{"formula": "Tl2BeF4", "sg": "Pnma", "xc": "r2SCAN", "energy above the hull (EAH) [meV per atom]": 0.0, "atomization energy per atom [eV per atom]": 4.28, "density [g cm⁻³]": 7.16, "formation energy per atom including spin-orbit coupling [eV per atom]": -2.582}
{"formula": "NpNaCl5", "sg": "#15", "xc": "r²SCAN+U", "energy above the hull (EAH) [meV per atom]": 39, "density [g cm⁻³]": 3.32}